Simulation summary

r2SCAN with HSE06 band edges predicts that Li on Mg's site in CaMgGe2O6 [C2/c] has an unpaired-electron count n_unp at a net charge of +3 of 0.00, an unpaired-electron count n_unp at a net charge of +2 of 1, an unpaired-electron count n_unp at a net charge of +1 of 0.00, an unpaired-electron count n_unp at a net charge of 0 of 1 and an unpaired-electron count n_unp at a net charge of -1 of 0.00. r2SCAN with HSE06 band edges gives Li on Cd's site in Ba2Cu2Cd2S5 [C2/m] (remark: further charges may be stable) an unpaired-electron count n_unp at a net charge of 0 of 1 and an unpaired-electron count n_unp at a net charge of -1 of 0.00. r2SCAN with HSE06 band edges predicts that Ga vacancy in CuMg2GaSe4 [I-42m] has an unpaired-electron count n_unp at a net charge of +2 of 1, an unpaired-electron count n_unp at a net charge of +1 of 0.00, an unpaired-electron count n_unp at a net charge of -1 of 2, an unpaired-electron count n_unp at a net charge of -2 of 1 and an unpaired-electron count n_unp at a net charge of -3 of 0.00. r2SCAN+rVV10 with HSE06 band edges predicts that an Al-site vacancy (V_Al) in Ag2Al2Te3Se [C2] (remark: further charges may be stable) has an unpaired-electron count n_unp at a net charge of 0 of 1, an unpaired-electron count n_unp at a net charge of -1 of 0.00, an unpaired-electron count n_unp at a net charge of -2 of 1 and an unpaired-electron count n_unp at a net charge of -3 of 0.00.